First-principles data

HgSnS2 (P4/mmm); vdW-DF-C09; unit cell volume (Z = 1): 87.83 Å³